DFT results

We ran r2SCAN with HSE06 band edges on Li on Zn's site in Zn2AlO2N (Cmc21) (in equilibrium with the phases into which the crystal would decompose) (remark: further charges may be stable) and found that its formation energy with Fermi level in mid gap is 1.90 eV.